Calculated properties

PdLa<sub>8</sub>Ge<sub>5</sub> (space group I-4, tetragonal) was studied in r2SCAN meta-GGA, where its bulk resistivity times mean free path along the axis where the product is largest equals 296 ×10⁻¹⁶ Ω m².
Within r2SCAN meta-GGA, SnRu<sub>5</sub>Ta<sub>2</sub>B<sub>2</sub> (space group P4/mbm, tetragonal) is found to have a bulk resistivity times mean free path along the axis where the product is largest of 72.3 ×10⁻¹⁶ Ω m².
Within r2SCAN meta-GGA, Pd8B2Sb (space group C2/m) is found to have a bulk resistivity times mean free path along the axis where the product is largest of 18.2 ×10⁻¹⁶ Ω m².
PtRh<sub>2</sub>CoLa<sub>8</sub> (space group P2/m, monoclinic) was studied in r2SCAN meta-GGA, where its bulk resistivity times mean free path along the axis where the product is largest equals 39.5 ×10⁻¹⁶ Ω m² and its spin polarization of the current equals -5 %.
La2Ni4InGa (space group P-3m1) was studied in r2SCAN meta-GGA, where its bulk resistivity times mean free path along the axis where the product is largest equals 18.3 ×10⁻¹⁶ Ω m².
Within r2SCAN meta-GGA, Pt<sub>4</sub>HfLa<sub>2</sub>Ge<sub>3</sub> (space group P-4m2, tetragonal) is found to have a bulk resistivity times mean free path along the axis where the product is largest of 31.2 ×10⁻¹⁶ Ω m².
Within r2SCAN meta-GGA, PdIrLa<sub>3</sub> (space group P-1, triclinic) is found to have a bulk resistivity times mean free path along the axis where the product is largest of 32.1 ×10⁻¹⁶ Ω m².
Within r2SCAN meta-GGA, Rh<sub>3</sub>Sr<sub>2</sub>Ge (space group R-3m, rhombohedral) is found to have a bulk resistivity times mean free path along the axis where the product is largest of 18.7 ×10⁻¹⁶ Ω m².